Crystal; Space group; Method; Vacuum work function [eV]
(310) ScVRu2 surface; P4/mmm; r²SCAN; 3.75
(210) MgWRuOs surface; F-43m; r²SCAN; 4.20